First-principles data

PBE run on spinel dicobalt titanate (Fd-3m) finished: total magnetic moment = 6.00 μB per formula unit
r²SCAN run on Na3LiF4 (Pm-3m) finished: total spin moment = 0.00 μB per formula unit
r²SCAN run on RuBe3 (Pmmn) finished: magnetic moment per formula unit = 0.00 μB
PBEsol run on Ti3WCo8 (R3m) finished: magnetic moment = 0.01 μB/formula unit
MVS run on CeAl (Cmcm) finished: magnetic moment per formula unit = 0.92 μB
r2SCAN+rVV10 run on Be8SnTe10 (P222_1) finished: magnetic moment = 0.00 μB per formula unit
PBE run on Mn3Ni (Pm-3m) (remark: not the ground state; doubtful) finished: total magnetic moment per formula unit = 1.12 μB
PBEsol run on Pt3Si (Pnma) finished: net magnetic moment = 0.00 μB/formula unit